According to r2SCAN+rVV10, Ba2ZnAsP (Pmmn, #59) has a quadrupole coupling size (Zn) of 36.8 MHz, a highest NQR line (Zn) of 11.0 MHz, a field gradient Vzz (As) of 11.9 ×10²¹ V/m², a field gradient's asymmetry (As) of 0.58, a quadrupole coupling size (As) of 89.3 MHz and a highest NQR line (As) of 47.0 MHz. According to DFT (r2SCAN), Sc3NiCu2Al3 (P-62m) has a shear modulus of 47.1 GPa, a Young's modulus of 123 GPa, a Poisson ratio of 0.31, a density of 4.57 g/cm³, a hydrostatic bulk modulus of 108 GPa and a universal anisotropy index of 5.3.